r2SCANh run on wurtz-stannite Cu₂ZnSiS₄ finished: theoretical smallest direct gap = 2.53 eV, calculated density = 4.03 g cm⁻³, decomposition energy (negative if stable) = -22 meV/atom; vs experiment: smallest direct gap 3.39 eV (wurtz-stannite, single crystal, E perpendicular to c, extrapolated to 0 K, piezoreflectance), density 3.964 g/cm³ (orthorhombic, calculated from X-ray cell)